Simulation summary

Boltzmann equation in PET-MAD, on a structure that the potential relaxed and DFT didn't predicts that copper mercury gallium sulfide (CuHg₂GaS₄) (I4̄, no. 82) (temperature: 300) has a coherence (tunnelling) conductivity normalised to total κL at room temperature (BTE, MLIP force constants) of 16.18 %, a relative weight of the four-phonon channel in the scattering of phonons that carry heat, from MLIP-based Boltzmann transport at room temperature of 28.6 %, a cutoff MFP giving half of the total lattice thermal conductivity at room temperature by the BTE with a machine-learned force field of 20.1 nm, a MLIP lattice thermal conductivity in the a direction at room temperature from the phonon BTE of 0.73 W/m·K, a κL along b at room temperature (BTE, MLIP) of 0.73 W/m·K and a lattice thermal conductivity κL in the c direction at room temperature from the phonon BTE with a machine learning interatomic potential of 0.66 W/m·K.

DFT-r2SCAN predicts that rubidium niobium oxide (RbNb₃O₈) (Pmmn, no. 59) has an electric field gradient Vzz at Rb of 1.97 ×10²¹ V/m², an EFG asymmetry parameter η at the Rb site of 0.27, a Rb NQCC (absolute value) of 6.35 MHz and a highest ν_NQR(Rb) of 3.22 MHz.

rev-vdW-DF2 predicts that Nb₂MoS₄Se₂ (P6̄m2, no. 187) has a heat of formation of -1.03 eV atom⁻¹.

DFT-PBEsol predicts that Fr2K2OI2 (I4/mmm) has a lowest ω_opt(Γ) (< 0 if imaginary) of 26.95 1/cm.

DFT-HSE06 predicts that lithium lead ruthenium fluoride (Li₂PbRuF₈) (C2/m, no. 12) has a theoretical minimum direct energy gap of 2.64 eV.

DFT-r2SCAN gives an Al vacancy defect paired with a F dopant on an O site in corundum (aluminum oxide) (remark: the host may rearrange around F_O–v_Al(+2); the host may rearrange around v_Al(+1); v_Al can rearrange into a lower defect) an E_bind (F_O• + Vac_Al• ⇌ (F_O-Vac_Al)••, isolated defects minus complex) of 0.70 eV.

DFT-r2SCAN gives Na₃Ba₇Pd₂ intermetallic (Cmmm, no. 65) a density of electronic states at εF of 0.74 per eV per atom.

r²SCAN+U+rVV10 predicts that Li₃CuO₂F₂ (Cmmm, no. 65) has a compression modulus of 92 GPa.

r²SCAN+rVV10 gives cesium mercury tin sulfide (Cs₂Hg₃Sn₂S₈) (P1̄, no. 2) an elastic constant C45 of -1.0 GPa, an elastic constant C46 of 0.6 GPa and an elastic constant C56 of -0.9 GPa.

DFT-r2SCAN predicts that a L21 Cu₂MnAl(111) slab (terminated by half a plane of Mn, with Cu beneath) has a sphere-integrated magnetisation of the outermost manganese atoms of 4.12 Bohr magnetons.

MGGAC gives InGaAl₂P₂Sb₂ (Pm, no. 6) an electron band mass of 0.24 m₀.

MS2 predicts that diaspore (aluminium oxyhydroxide) (Pnma, no. 62) has a heat of formation of -2.37 eV atom⁻¹. In the lab, it shows a formation enthalpy of -2000 kJ/mol for Al2O3(H2O) (diaspore, 298 K).

DFT-r2SCAN gives Y2CoZn16 (R3m) a heat of formation of -0.25 eV atom⁻¹.

DFT-r2SCAN predicts that YHfNi intermetallic (Cmcm, no. 63) has an average volume per atom of 22.0 Å³ per atom.

DFT-r2SCAN predicts that Sr4CaO5 (I4/m) (at 300 K) has a κ_lat (a axis) of 6.3 W/m·K, a phonon thermal conductivity along b of 6.3 W/m·K and a c-axis lattice thermal conductivity of 6.7 W/m·K.

r²SCAN+rVV10 predicts that C₁₈H₂₈Cl₂F₁₀P₂Pd (P1̄, no. 2) has a minimum carbon–hydrogen bond distance d_min of 1.09 Å, a nearest-neighbour C–C distance of 1.33 Å, a minimum carbon–fluorine bond distance d_min of 1.33 Å, a minimum carbon–phosphorus bond distance d_min of 1.83 Å, a minimum palladium–chlorine bond distance d_min of 2.32 Å and a minimum palladium–phosphorus bond distance d_min of 2.32 Å.